Cu3Pd4V (P4/mmm) by r²SCAN => Pd–Cu nearest-neighbor distance 2.62 Å, V–Pd nearest-neighbor distance 2.62 Å